RuO4 in C2/c, No. 15 (at 3 GPa) was studied in G0W0+BSE, where its energy of the lowest bright exciton equals 3.692 eV. UPu2F8 in C2/m was studied in r2SCAN+U, where its formation energy equals -3.91 eV per atom. Within DFT-r2SCAN, Sc2Mg3AgAu2 in P-4m2, No. 115 is found to have a nearest neighbours (Sc–Ag) of 2.87 Å, a nearest neighbours (Sc–Au) of 2.87 Å, a nearest neighbours (Mg–Ag) of 2.89 Å, a nearest neighbours (Mg–Au) of 2.89 Å and a nearest neighbours (Mg–Mg) of 2.93 Å. Hf8O15F2 in P-1, No. 2 was studied in DFT-r2SCAN, where its elongation of the equilibrium shape equals 1.03, its flatness of the equilibrium shape equals 1.55, its share of the equilibrium shape on its main form of face equals 29 %, its mean surface energy of the equilibrium shape equals 1.16 J/m², its formation energy of a 5 nm particle equals -3.698 eV per atom and its sphericity of the equilibrium shape equals 0.85.